First-principles data

Within r2SCAN, AgTiSnS4 (space group Imma) is found to have a formation enthalpy of -0.9 eV atom⁻¹.

F5RbSn (space group C2/c) was studied in r2SCAN, where its shortest Sn–F bond length equals 1.93 angstrom and its shortest Rb–F bond length equals 2.74 angstrom.

Cu2FeS4Si (space group I-42m) was studied in r2SCAN, where its in-plane (ab) electron effective mass equals 5.6 m0 and its electron effective mass along c equals 2.7 m0.

An Al atom occupying a Hf lattice site next to an In atom occupying a Hf lattice site in monoclinic hafnium dioxide (space group P21/c) was studied in HSE06 (remark: the host may rearrange around Al_Hf–In_Hf(+1); a lower state of Al_Hf–In_Hf(+1) may be missing; the host may rearrange around Al_Hf(+1); the host may rearrange around In_Hf(+1)), where its E_b (positive if bound) for Fermi level at the host's own trapped hole's level equals 1.41 eV.

Within r²SCAN with HSE06 band edges, a Mg monovacancy in magnesium germanium nitride (space group Cm) (at (0.25, 0, 0.75), Wyckoff 2a) (remark: further charges may be stable) is found to have a (+2/0) thermodynamic transition level above the valence band edge of 0.21 eV, a (+2/0) thermodynamic transition level below the conduction band edge of 2.54 eV, a (-1/-2) thermodynamic transition level above the valence band edge of 1.82 eV and a (-1/-2) thermodynamic transition level below the conduction band edge of 0.94 eV.

Within r²SCAN+rVV10, Rb4RaCl6 (space group Cmcm) is found to have an energy above hull (E_hull) of 45 meV/atom, an atomisation energy per atom of 3.60 eV atom⁻¹, a ρ of 3.37 g/cc and a SOC-corrected formation energy of -2.425 eV atom⁻¹.

Within r²SCAN+rVV10 shifted to the HSE06 gap, C11H13FN2O5 (space group P-1) is found to have a RI at 589 nm (vibration direction 35° from b) of 1.54, an index of refraction at 589 nm along a principal axis tilted 42° from a of 1.69 and a refractive index at 589 nm at 43° to the c axis of 1.84.

Within r²SCAN+rVV10, CuK4NaO2S (space group P4/mmm) is found to have a mean atomic volume of 25 Å³/atom.

Rh(111) on LaGaO3(010) (orthorhombic perovskite structure) was studied in r²SCAN+rVV10, where its interlayer distance at the interface equals 1.84 angstrom.

Within r²SCAN + SOC, holes in the valence band of O8PdS2 (space group C2/m) (remark: The undoped crystal's own electrons and holes change the coefficient by 10 μV/K or more up to 10¹⁸ per cm³ at 900 K, and the second set's often at heavier doping and lower temperature too. Those values hang on the gap, and on giving electrons and holes the same relaxation time. r2SCAN usually makes a gap too narrow. HSE06 gives these bands a gap of 2.83 eV; The holes are so heavy that they may hop rather than move in bands, which the calculation assumes) is found to have a largest ratio of power factor to scattering time at 300 K of 14 ×10¹⁰ W/(m K² s), a largest ratio of power factor to scattering time at 600 K of 18 ×10¹⁰ W/(m K² s) and a largest ratio of power factor to scattering time at 900 K of 21 ×10¹⁰ W/(m K² s).

CoFe2NNi (space group P4/mmm) was studied in r2SCAN, where its Fe-3d N(E_F) per eV per Fe atom equals 0.60, its Co-3d N(E_F) per eV per Co atom equals 0.61, its Ni-3d N(E_F) per eV per Ni atom equals 0.39 and its N-2p N(E_F) per eV per N atom equals 0.17.

CsSbSn (space group P63mc) was studied in PBEsol, where its lowest ω_opt(Γ) (< 0 if imaginary) equals 32.26 cm-1.

a Bi2KSr(1 0 3) slab (space group P4/mmm) was studied in r2SCAN (remark: perhaps lowered by a distortion), where its surface energy equals 0.3 J m-2.

Electrons in the conduction band of stannous oxide (space group Pca21) was studied in r²SCAN + SOC, where its Seebeck coefficient S at T = 300 K and doping concentration 1e+18 cm⁻³ equals -496 uV/K, its Seebeck coefficient S at T = 300 K and doping concentration 1e+19 cm⁻³ equals -302 uV/K, its Seebeck coefficient S at T = 300 K and doping concentration 1e+20 cm⁻³ equals -144 uV/K and its Seebeck coefficient S at T = 300 K and doping concentration 1e+21 cm⁻³ equals -53 uV/K.

cubic LaAlO3(110) grown on cubic CsPbF3(110) was studied in r²SCAN+rVV10, where its interface separation energy equals 1.10 J m-2, its minimum distance across the interface d_min equals 1.84 angstrom and its potential step due to the interface dipole equals 1.08 eV.

Within AMSET without the carriers' screening of phonons (r²SCAN's bands fitted to HSE06's, with spin-orbit coupling), BrIZr (space group R3m) (temperature: 900, bands: hse06, carriers: holes, doping: 19) is found to have a Seebeck coefficient calculated with AMSET at 900 K and a hole concentration of 10¹⁹ cm⁻³ of 469 uV/K, a maximum p-type power factor at 900 K from AMSET of 52.9 μW/(cm K²), a peak thermoelectric power factor (PF) for holes along the most favorable axis calculated with AMSET at 900 K of 78.6 μW/(cm K²), an AMSET p-type PF_best/PF_worst at 900 K and the optimal doping for the best axis of 42.2 and a p-type zT_max at 900 K for an assumed κ_lat of 2.48.

O4PPbTl (space group P21/m) was studied in r²SCAN+rVV10, where its formation enthalpy equals -1.9 eV atom⁻¹.

Ba2CaAl2As4 (space group C2/m) (at 600 K) was studied in r²SCAN+rVV10, where its cubic-to-harmonic force ratio in percent at classical thermal displacements equals 27, its percent of heat-carrying phonon scattering due to four-phonon processes equals 12 and its Wigner coherence term as a percentage of total κ_L equals 9.

Within HSE06 + SOC, holes in the valence band of C4N5Rb (space group P21/c) (remark: The holes are so heavy that they may hop rather than move in bands, which the calculation assumes) is found to have a Seebeck coefficient S at T = 900 K and doping concentration 1e+18 cm⁻³ of 793 uV/K, a Seebeck coefficient S at T = 900 K and doping concentration 1e+19 cm⁻³ of 594 uV/K, a Seebeck coefficient S at T = 900 K and doping concentration 1e+20 cm⁻³ of 396 uV/K and a Seebeck coefficient S at T = 900 K and doping concentration 1e+21 cm⁻³ of 193 uV/K.

Mg2O6SnZr (space group R3) was studied in r2SCAN, where its single-crystal elastic constant C11 equals 307 GPa, its single-crystal elastic constant C12 equals 124 GPa, its single-crystal elastic constant C13 equals 102 GPa, its single-crystal elastic constant C33 equals 269 GPa, its single-crystal elastic constant C44 equals 99.6 GPa and its single-crystal elastic constant C14 equals 3.6 GPa.

U3NiRu2Al3 (space group P-62m) was studied in r2SCAN, where its Ru NQCC (absolute value) equals 159 MHz, its position of the highest-frequency peak in the ruthenium NQR spectrum equals 46.9 MHz, its V_zz(Al) equals -0.60 ×10²¹ V/m², its (V_xx − V_yy)/V_zz at the Al site equals 0.74, its Al NQCC (absolute value) equals 2.14 MHz and its position of the highest-frequency peak in the aluminum NQR spectrum equals 0.592 MHz.

Within r2SCAN, the (11-21) surface of Nd2Zn6Ge3 (space group P-62m) is found to have a surface energy of 1.0 J m-2.

Within r2SCAN, Co3GaMo2 (space group P63/mmc) is found to have a Co NQCC (absolute value) of 22.9 MHz, a position of the highest-frequency peak in the cobalt NQR spectrum of 4.63 MHz, a V_zz(Ga) of -2.27 ×10²¹ V/m², a (V_xx − V_yy)/V_zz at the Ga site of 0.00, a Ga NQCC (absolute value) of 9.40 MHz and a position of the highest-frequency peak in the gallium NQR spectrum of 4.70 MHz.

Within r²SCAN+rVV10, Br8Cs2RbU (space group P2/m) is found to have an average electron effective mass of 21.00 m0.

A disordered solid solution of Mg0.125Zn0.875GeAs2 (space group I-42d) was studied in HSE06, where its energy gap to the conduction band edge at the zone-boundary point k = (0.5, 0.5, 0) equals 1.37 eV.

Within r²SCAN+rVV10 with HSE06 band edges, P6/mmm TaB2(10-12) on P43212 ZnP2(001) (remark: this method failed a lab check: a barrier's change between two metals on one substrate) is found to have an electron Schottky barrier of 0.76 eV and a hole Schottky barrier of 1.37 eV.

Within r2SCAN, CoGa2NiRh4 (space group P4/mmm) is found to have a resistivity × MFP, worst axis of 26.6 ×10⁻¹⁶ Ω m² and a charge-current spin polarization P_j of 93 %.

Within r2SCAN, Ba3Pt2Sn4 (space group C2/m) is found to have a Ba-5d N(E_F) per eV per Ba atom of 0.38, a Pt-5d N(E_F) per eV per Pt atom of 0.27, a Sn-5s N(E_F) per eV per Sn atom of 0.032 and a Sn-5p N(E_F) per eV per Sn atom of 0.52.

Mg5RhIn2 (space group I4/mmm) was studied in r2SCAN, where its n(Rh 4d) per atom summed over filled states equals 9.0, its normalized first moment of the occupied Rh 4d projected density of states about E_F equals -2.03 eV, its n(In 5s) per atom summed over filled states equals 1.4, its normalized first moment of the occupied In 5s projected density of states about E_F equals -5.57 eV, its n(In 5p) per atom summed over filled states equals 2.8 and its normalized first moment of the occupied In 5p projected density of states about E_F equals -3.11 eV.

Within r2SCAN, Mn2Pd3Pt2 (space group C2/m) is found to have a net magnetization of 0.0 μB/atom.

F3LiZn (space group R3c) was studied in r2SCAN, where its bulk elastic modulus equals 81 GPa.

Lu(OH)2Cl (space group Pnma) (at 300 K) was studied in r²SCAN+rVV10, where its upper cut-off frequency enclosing 50% of the integrated spectral thermal conductivity κ(ω) for 100 nm grains equals 77 cm-1.